First-principles data

formula  system  theory  remark  migration energy for three-dimensional diffusion [eV]
Al<sub>2</sub>O<sub>3</sub>  diffusion of interstitial Mg, corundum, q = +2  RPA+ on r²SCAN's orbitals  this method missed its lab check  2.90